Simulation summary

[r²SCAN with HSE06 band edges] Si(111) contacted by Na: electron Schottky barrier = 0.752 eV, hole Schottky barrier = 0.367 eV [experiment: Na on Si: Schottky barrier for electrons 0.43 eV (300 K, n-type)]
[r²SCAN+rVV10 with HSE06 band edges] I41md NbP(001) on P-1 HfZrO4(001) [baddeleyite (001)] (remark: this method failed a lab check: a barrier's change between two metals on one substrate): electron Schottky barrier = 1.34 eV, hole Schottky barrier = 4.03 eV
[r²SCAN with HSE06 band edges] Si(100) contacted by La5Si3, with S segregated at the interface (remark: this method failed its lab check): electron Schottky barrier = 0.29 eV, hole Schottky barrier = 0.83 eV
[r²SCAN+rVV10 with HSE06 band edges] Fm-3m Pb(110) on a Pbcm TlF(100) substrate (remark: this method failed a lab check: a barrier's change between two metals on one substrate): electron Schottky barrier = 1.02 eV, hole Schottky barrier = 2.47 eV
[r²SCAN with HSE06 band edges] 3C-SiC(100) contacted by W2B (remark: this method failed its lab check): electron Schottky barrier = 0.43 eV, hole Schottky barrier = 1.79 eV
[r²SCAN+rVV10 with HSE06 band edges] P63/mmc Pt2Si3(0001) on a P-3m1 HfSe2(0001) substrate (remark: this method failed a lab check: a barrier's change between two metals on one substrate): electron Schottky barrier = 0.14 eV, hole Schottky barrier = 0.86 eV
[r²SCAN with HSE06 band edges] ScAu on GaSb(001) (remark: this method failed its lab check): electron Schottky barrier = 0.39 eV, hole Schottky barrier = 0.14 eV
[r²SCAN with HSE06 band edges] InGaP2(001) contacted by CuGa2 (remark: this method failed its lab check): electron Schottky barrier = 0.91 eV, hole Schottky barrier = 0.82 eV
[r²SCAN with HSE06 band edges] 6H-SiC(000-1) contacted by Ni3B (remark: this method failed its lab check): electron Schottky barrier = 1.00 eV, hole Schottky barrier = 1.91 eV
[r²SCAN+rVV10 with HSE06 band edges] Bi(0001) on SrSnO3(001) (orthorhombic perovskite structure): electron Schottky barrier = 0.361 eV
[r²SCAN+rVV10 with HSE06 band edges] Fm-3m Ir(111) on a Cmcm Al2TiO5(010) substrate (remark: this method failed a lab check: a barrier's change between two metals on one substrate): electron Schottky barrier = 1.28 eV, hole Schottky barrier = 3.45 eV
[r²SCAN+rVV10 with HSE06 band edges] Pm-3m ErMg(100) on an Ia-3d Y3Al5O12(100) substrate (remark: this method failed a lab check: a barrier's change between two metals on one substrate; 4f levels left out): electron Schottky barrier = 1.07 eV, hole Schottky barrier = 5.17 eV
[r²SCAN+rVV10 with HSE06 band edges] Pm-3n Mo3Si(111) on a P63/mmc InGaO3(0001) substrate (remark: this method failed a lab check: a barrier's change between two metals on one substrate): electron Schottky barrier = 0.20 eV, hole Schottky barrier = 3.09 eV
[r²SCAN+rVV10 with HSE06 band edges] monolayer GaSe on Ag(110) (remark: this method failed a lab check: a barrier's change between two contacts, against spectra): electron Schottky barrier = 0.529 eV, hole Schottky barrier = 2.46 eV
[r²SCAN+rVV10 with HSE06 band edges] Ir(001)/La2SiO5(−101): electron Schottky barrier = 3.46 eV
[r²SCAN with HSE06 band edges] Ga2AsSb(110) contacted by Y3Si5 (remark: this method failed a lab check: a barrier's change between two contacts on one III–V crystal; this method failed a lab check: a barrier's change between two nitrides or other such compounds on Si or Ge): electron Schottky barrier = 0.07 eV, hole Schottky barrier = 0.34 eV
[r²SCAN with HSE06 band edges] Si(100) contacted by TaPd2 (remark: this method failed its lab check): electron Schottky barrier = 0.63 eV, hole Schottky barrier = 0.49 eV
[r²SCAN+rVV10 with HSE06 band edges] Td-MoTe2 contact to ZrSe2 monolayer (remark: this method failed a lab check: a barrier's change between two contacts, against spectra): electron Schottky barrier = 0.236 eV, hole Schottky barrier = 0.806 eV
[r²SCAN+rVV10 with HSE06 band edges] Pm-3m TbMg(110) on R-3 TiNb3O6(10-11) (remark: this method failed a lab check: a barrier's change between two metals on one substrate; 4f levels left out): electron Schottky barrier = 0.39 eV, hole Schottky barrier = 0.96 eV
[r²SCAN+rVV10 with HSE06 band edges] P63/mmc Zn(0001) on P-4m2 AlInAs2(100) [zincblende (110)] (remark: this method failed a lab check: a barrier's change between two metals on one substrate): electron Schottky barrier = 0.701 eV, hole Schottky barrier = 0.697 eV
[r²SCAN+rVV10 with HSE06 band edges] Fm-3m TiC(100) on a R-3m Ca2PI(10-14) substrate (remark: this method failed a lab check: a barrier's change between two metals on one substrate): electron Schottky barrier = 0.00908 eV, hole Schottky barrier = 2.32 eV
[r²SCAN+rVV10 with HSE06 band edges] Fm-3m ScSe(100) on Fm-3m KF(100), fit 2 (remark: this method failed a lab check: a barrier's change between two metals on one substrate): electron Schottky barrier = 0.974 eV, hole Schottky barrier = 7.43 eV
[r²SCAN+rVV10 with HSE06 band edges] P63/mcm Ta5N6(10-10) on a Cmcm Ca3VN3(100) substrate (remark: this method failed a lab check: a barrier's change between two metals on one substrate): electron Schottky barrier = 1.30 eV, hole Schottky barrier = 0.611 eV
[r²SCAN+rVV10 with HSE06 band edges] Pm-3n V3Sb(111) on a Fm-3m HgF2(111) substrate (remark: this method failed a lab check: a barrier's change between two metals on one substrate): electron Schottky barrier = -0.46 eV, hole Schottky barrier = 2.94 eV